First-principles data

1. RuRh4Pt5 in P4/mmm: r²SCAN average Bader volume per Ru atom 13.0 Å^3, average Bader volume per Rh atom 13.5 Å^3, average Bader volume per Pt atom 15.5 Å^3
2. Sn₂La₆AsSe₃ in C2/m: r²SCAN+rVV10 bare conduction-electron plasma energy Ep 2.55 eV, minimum Drude plasma frequency over polarization directions 2.40 eV, lowest plasmon energy ħω_pl 11.87 eV, absorptance averaged over the solar spectrum in the opaque limit 64 %, VLT (10 nm film) 47 %, spectral width of the hyperbolic regime 0.00 eV
3. Al₂GeO₅ in Cmcm: r²SCAN crystallographic density Dx 4.35 g/cm^3, formation energy with respect to competing phases 58 meV atom⁻¹, atomisation energy per atom 5.86 eV atom⁻¹
4. SnHg₃Se₂F₆ in C2/m: r²SCAN average Bader volume per Hg atom 24.7 Å^3, average Bader volume per Sn atom 9.3 Å^3, average Bader volume per Se atom 27.2 Å^3, average Bader volume per F atom 15.2 Å^3
5. ZnTe in P6₄22, biaxially strained by -3.6% in the (11-20) plane: PET-MAD-S 1.6 (machine-learned potential) strain energy 22.95 meV atom⁻¹, ⟨σ∥⟩ (tension positive) -3.973 GPa
6. LiScMgPt in F-43m: r²SCAN C_abs/V of a small sphere in water (400–700 nm) 19 μm²/μm³, C_abs/V of a small sphere in water (700–1350 nm) 9.3 μm²/μm³
7. Sn₂InScCl₈ in P-1: r²SCAN+rVV10 Sc–Cl nearest-neighbor distance 2.45 angstrom, Sn–Cl nearest-neighbor distance 2.56 angstrom, In–Cl nearest-neighbor distance 3.08 angstrom
8. Sn₂GeSi₂ in R-3m: PBEsol bulk modulus 59 GPa
9. ScLiO₂ in I4₁/amd: r²SCAN shear modulus G 87 GPa, tensile modulus 214 GPa
10. PtNi₃ in Pmmn: r²SCAN nickel 3d density of states at the Fermi energy per eV per nickel atom 1.29, platinum 5d density of states at the Fermi energy per eV per platinum atom 0.49
11. Mn₂CuTe₄ in Fd-3m: r²SCAN+rVV10 electron occupation of the 3d subshell per copper atom 9.8, occupied Cu 3d band center relative to the Fermi level -2.79 eV, electron occupation of the 3d subshell per manganese atom 5.5, occupied Mn 3d band center relative to the Fermi level -3.51 eV, electron occupation of the 5s subshell per tellurium atom 1.9, occupied Te 5s band center relative to the Fermi level -11.47 eV
12. LuRb₂SbTe₄ in P2/m: PET-MAD-S 1.6 (machine-learned potential) minimum optical phonon frequency ω_min at the Γ point (imaginary modes negative) 42.64 cm^-1